Calculated properties

Ba2Pt4Ga3Ge (P-4m2) was studied in r²SCAN, where its field gradient Vzz (Ba) equals 1.33 ×10²¹ V/m², its quadrupole coupling size (Ba) equals 7.58 MHz, its highest NQR line (Ba) equals 3.81 MHz, its field gradient Vzz (Ge) equals -5.25 ×10²¹ V/m² and its field gradient's asymmetry (Ge) equals 0.00.
Rb2Hg2PdBr8 (C2/m) was studied in r²SCAN+rVV10 and r²SCAN, where its strongest Raman line equals 176 cm-1, its strongest Raman line percent of area equals 36, its strongest Raman line efficiency equals 1400 ×10⁻⁹ per cm per sr, its total Raman efficiency equals 3900 ×10⁻⁹ per cm per sr and its mean electronic permittivity equals 3.95.
Within r²SCAN, Sc2TaPd9 (P4/mmm) is found to have a field gradient Vzz (Sc) of 0.27 ×10²¹ V/m², a field gradient's asymmetry (Sc) of 0.00, a quadrupole coupling size (Sc) of 1.42 MHz, a highest NQR line (Sc) of 0.303 MHz, a field gradient Vzz (Ta) of -4.09 ×10²¹ V/m² and a field gradient's asymmetry (Ta) of 0.00.
Mobile holes (h⁺) in ZnAl10O16 (R3m) was studied in r²SCAN + spin-orbit coupling (remark: The holes are so heavy that they may hop rather than move in bands, which the calculation assumes), where its highest power factor over relaxation time (300 K) equals 9.6 ×10¹⁰ W/(m K² s), its highest power factor over relaxation time (600 K) equals 9.8 ×10¹⁰ W/(m K² s) and its highest power factor over relaxation time (900 K) equals 12 ×10¹⁰ W/(m K² s).
Within r²SCAN, RuNbO4 (I41md) is found to have a highest mode slope of 5.7 cm-1/GPa, a highest mode Gruneisen parameter of 1.78, a least Gruneisen parameter of modes from 50 cm-1 of -8.3 and a bulk modulus of 251 GPa.
CaIrZnGe (R3m) was studied in r²SCAN, where its interband ε2 (3 eV) equals 5.7 and its interband ε2 (5 eV) equals 6.2.
ZnAlCrO4 (Imma) (evaluated at temperature T = 600 K) was studied in r²SCAN+U, where its cubic forces at classical thermal displacements percent of harmonic equals 20, its four phonon percent of heat carrying phonons scattering equals 6 and its tunnelling percent of conductivity equals 5.
Within r²SCAN+rVV10, Ba2H2Se (P-3m1) (evaluated at temperature T = 300 K) is found to have a lattice thermal conductivity (a) of 8.7 W/(m K), a lattice thermal conductivity (b) of 8.7 W/(m K) and a lattice thermal conductivity (c) of 8.1 W/(m K).